NaPrTc₂O₆ [R32] / r²SCAN / cell volume (hexagonal axes, Z = 3) 355.2 Å³
Y6PbGe3Si4 [P1] / GGA-PBEsol / cell volume (14 atoms) 299.3 Å³
Hf₂Nb₂CN [P3m1] / MACE-MPA-0 (machine-learned potential) / cell volume (6 atoms) 89.95 Å³
Fe3In [Pm-3n] / GGA-PBEsol / cell volume 106.8 Å³ / number of atoms in the cell 8 / volume per atom 13.35 Å³
AuSn₂SiAs₃ [Pc] / r2SCAN+rVV10 / cell volume (Z = 2) 328.3 Å³ / volume per atom 23.45 Å³
As₂Se₃ (arsenic(III) selenide) [C2/m] / HSE06+D3 / cell volume 490.6 Å³ / number of atoms in the cell 20
NaHgSe [C2/m] / r²SCAN / cell volume (12 atoms) 343.5 Å³ / volume per atom 28.62 Å³
Hf₃AgGa₂ [P4/mmm] / PET-OMat-S (machine-learned potential) / cell volume (6 atoms) 112.2 Å³ / volume per atom 18.71 Å³